RbLaSeS (R3m) (at 600 K) was studied in r2SCAN+rVV10, where its phonon thermal conductivity along the a axis equals 1.7 W/mK, its lattice thermal conductivity along [010] equals 1.7 W/mK and its lattice thermal conductivity along [001] equals 0.91 W/mK.

Sc2O2S (P-3m1, no. 164) (for T = 300 K) was studied in r²SCAN, where its phonon thermal conductivity along the a axis equals 16 W/mK, its lattice thermal conductivity along [010] equals 16 W/mK and its lattice thermal conductivity along [001] equals 11 W/mK.

Within r2SCAN+U, MnSb2O6 (P-31m) (at 300 K) is found to have a phonon thermal conductivity along the a axis of 13 W/mK, a lattice thermal conductivity along [010] of 13 W/mK and a lattice thermal conductivity along [001] of 6.1 W/mK.

InAlN2 (Pna2_1, no. 33) (for T = 300 K) was studied in r²SCAN, where its phonon thermal conductivity along the a axis equals 50 W/mK, its lattice thermal conductivity along [010] equals 54 W/mK and its lattice thermal conductivity along [001] equals 53 W/mK.

Lu2ZrO5 (Cmcm, no. 63) (for T = 600 K) was studied in r²SCAN, where its phonon thermal conductivity along the a axis equals 6.0 W/mK, its lattice thermal conductivity along [010] equals 4.2 W/mK and its lattice thermal conductivity along [001] equals 6.5 W/mK.

Within r²SCAN, YbMoO4Cl (P-1, no. 2) (for T = 300 K) is found to have a phonon thermal conductivity along the a axis of 2.6 W/mK, a lattice thermal conductivity along [010] of 2.8 W/mK and a lattice thermal conductivity along [001] of 2.4 W/mK.

Within r²SCAN, Sr4GaRuO8 (Cmmm, no. 65) (for T = 600 K) is found to have a κ_L of 2.5 W/mK, a lattice thermal conductivity κ_pure of isotopically pure material of 2.5 W/mK, a lattice thermal conductivity κ_L for 100 nm grains of 2.2 W/mK, a phonon thermal diffusivity of 0.86 mm²/s, an isochoric heat capacity per unit volume of 2.88 MJ/(m³ K) and a heat-capacity-weighted relative anharmonic linewidth (% of phonon frequency) of 6.4.

Within r²SCAN, BaP8 (P-1, no. 2) (for T = 600 K) is found to have a phonon thermal conductivity along the a axis of 1.5 W/mK, a lattice thermal conductivity along [010] of 1.6 W/mK and a lattice thermal conductivity along [001] of 1.9 W/mK.

Within r2SCAN+U, SrFe3O(PO4)3 (P2_1/m, no. 11) (for T = 600 K) is found to have a phonon thermal conductivity along the a axis of 1.2 W/mK, a lattice thermal conductivity along [010] of 2.2 W/mK and a lattice thermal conductivity along [001] of 1.1 W/mK.

Sr3FeN3 (Cmcm, no. 63) (for T = 600 K) was studied in r²SCAN, where its κ_L equals 2.1 W/mK, its lattice thermal conductivity κ_pure of isotopically pure material equals 2.1 W/mK, its lattice thermal conductivity κ_L for 100 nm grains equals 1.6 W/mK, its phonon thermal diffusivity equals 0.94 mm²/s, its isochoric heat capacity per unit volume equals 2.21 MJ/(m³ K) and its heat-capacity-weighted relative anharmonic linewidth (% of phonon frequency) equals 6.0.

BiNiO3 (P-1) (at 600 K) was studied in r2SCAN+U, where its κ_L equals 1.8 W/mK, its lattice thermal conductivity κ_pure of isotopically pure material equals 1.8 W/mK, its lattice thermal conductivity κ_L for 100 nm grains equals 1.5 W/mK, its phonon thermal diffusivity equals 0.54 mm²/s, its isochoric heat capacity per unit volume equals 3.32 MJ/(m³ K) and its heat-capacity-weighted relative anharmonic linewidth (% of phonon frequency) equals 6.2.

Within r²SCAN, thenardite-type Cd2SiO4 (for T = 300 K) is found to have a κ_L of 3.8 W/mK, a lattice thermal conductivity κ_pure of isotopically pure material of 3.8 W/mK, a lattice thermal conductivity κ_L for 100 nm grains of 2.6 W/mK, a phonon thermal diffusivity of 1.5 mm²/s, an isochoric heat capacity per unit volume of 2.46 MJ/(m³ K) and a heat-capacity-weighted relative anharmonic linewidth (% of phonon frequency) of 3.5.

HgCdTeSe (R3m, no. 160) (for T = 300 K) was studied in r2SCAN+rVV10, where its phonon thermal conductivity along the a axis equals 1.0 W/mK, its lattice thermal conductivity along [010] equals 1.0 W/mK and its lattice thermal conductivity along [001] equals 0.70 W/mK.

RuOF3 (P2_12_12_1, no. 19) (for T = 600 K) was studied in r²SCAN, where its κ_L equals 2.1 W/mK, its lattice thermal conductivity κ_pure of isotopically pure material equals 2.1 W/mK, its lattice thermal conductivity κ_L for 100 nm grains equals 1.8 W/mK, its phonon thermal diffusivity equals 0.65 mm²/s, its isochoric heat capacity per unit volume equals 3.18 MJ/(m³ K) and its heat-capacity-weighted relative anharmonic linewidth (% of phonon frequency) equals 3.3.

Within r²SCAN, FeGa2S4 (I-42m, no. 121) (for T = 600 K) is found to have a κ_L of 7.4 W/mK, a lattice thermal conductivity κ_pure of isotopically pure material of 7.4 W/mK, a lattice thermal conductivity κ_L for 100 nm grains of 4.2 W/mK, a phonon thermal diffusivity of 3.9 mm²/s, an isochoric heat capacity per unit volume of 1.91 MJ/(m³ K) and a heat-capacity-weighted relative anharmonic linewidth (% of phonon frequency) of 1.7.

Within r²SCAN, Ba2TiSnO6 (Fm-3m, no. 225) (for T = 600 K) is found to have a κ_L of 4.1 W/mK, a lattice thermal conductivity κ_pure of isotopically pure material of 4.1 W/mK, a lattice thermal conductivity κ_L for 100 nm grains of 3.3 W/mK, a phonon thermal diffusivity of 1.4 mm²/s, an isochoric heat capacity per unit volume of 2.92 MJ/(m³ K) and a heat-capacity-weighted relative anharmonic linewidth (% of phonon frequency) of 5.0.

Within r2SCAN+U+rVV10, CoMn2O6 (C2/m) (at 600 K) is found to have a κ_L of 46 W/mK, a lattice thermal conductivity κ_pure of isotopically pure material of 46 W/mK, a lattice thermal conductivity κ_L for 100 nm grains of 31 W/mK, a phonon thermal diffusivity of 13 mm²/s, an isochoric heat capacity per unit volume of 3.62 MJ/(m³ K) and a heat-capacity-weighted relative anharmonic linewidth (% of phonon frequency) of 0.80.

Within r²SCAN, La4MnOS6 (P63mc) (at 300 K) is found to have a κ_L of 0.59 W/mK, a lattice thermal conductivity κ_pure of isotopically pure material of 0.59 W/mK, a lattice thermal conductivity κ_L for 100 nm grains of 0.56 W/mK, a phonon thermal diffusivity of 0.34 mm²/s, an isochoric heat capacity per unit volume of 1.71 MJ/(m³ K) and a heat-capacity-weighted relative anharmonic linewidth (% of phonon frequency) of 6.6.

tialite (Al2TiO5) (for T = 300 K) was studied in r²SCAN, where its κ_L equals 13 W/mK, its lattice thermal conductivity κ_pure of isotopically pure material equals 13 W/mK, its lattice thermal conductivity κ_L for 100 nm grains equals 6.7 W/mK, its phonon thermal diffusivity equals 4.5 mm²/s, its isochoric heat capacity per unit volume equals 2.76 MJ/(m³ K) and its heat-capacity-weighted relative anharmonic linewidth (% of phonon frequency) equals 2.4. Measurements on Al2TiO5 (Cmcm) find a thermal conductivity of 2 W/(m K) (orthorhombic, ceramic, 293 K).

Within r2SCAN+rVV10, CuAlSnSe4 (I-4) (at 600 K) is found to have a κ_L of 2.3 W/mK, a lattice thermal conductivity κ_pure of isotopically pure material of 2.3 W/mK, a lattice thermal conductivity κ_L for 100 nm grains of 1.5 W/mK, a phonon thermal diffusivity of 1.4 mm²/s, an isochoric heat capacity per unit volume of 1.66 MJ/(m³ K) and a heat-capacity-weighted relative anharmonic linewidth (% of phonon frequency) of 3.7.

γ′-Ni3Al (Pm-3m) (at 600 K) was studied in r²SCAN (remark: metallic, and in good metals electrons carry most of the heat; the lattice part leaves out scattering by electrons, so may be too high), where its κ_L equals 9.5 W/mK, its lattice thermal conductivity κ_pure of isotopically pure material equals 9.7 W/mK, its lattice thermal conductivity κ_L for 100 nm grains equals 7.8 W/mK, its phonon thermal diffusivity equals 2.6 mm²/s, its isochoric heat capacity per unit volume equals 3.68 MJ/(m³ K) and its heat-capacity-weighted relative anharmonic linewidth (% of phonon frequency) equals 2.2.

Within r²SCAN, Li3NbO4 (Pmn2_1, no. 31) (for T = 600 K) is found to have a phonon thermal conductivity along the a axis of 5.7 W/mK, a lattice thermal conductivity along [010] of 4.6 W/mK and a lattice thermal conductivity along [001] of 7.1 W/mK.

PrBr3 (P6_3/m, no. 176) (for T = 600 K) was studied in r2SCAN+rVV10, where its κ_L equals 1.0 W/mK, its lattice thermal conductivity κ_pure of isotopically pure material equals 1.0 W/mK, its lattice thermal conductivity κ_L for 100 nm grains equals 0.92 W/mK, its phonon thermal diffusivity equals 0.75 mm²/s, its isochoric heat capacity per unit volume equals 1.36 MJ/(m³ K) and its heat-capacity-weighted relative anharmonic linewidth (% of phonon frequency) equals 4.7.

Within r²SCAN, Cu2In2TeS3 (C2, no. 5) (for T = 300 K) is found to have a κ_L of 6.3 W/mK, a lattice thermal conductivity κ_pure of isotopically pure material of 6.3 W/mK, a lattice thermal conductivity κ_L for 100 nm grains of 2.7 W/mK, a phonon thermal diffusivity of 3.8 mm²/s, an isochoric heat capacity per unit volume of 1.66 MJ/(m³ K) and a heat-capacity-weighted relative anharmonic linewidth (% of phonon frequency) of 2.4.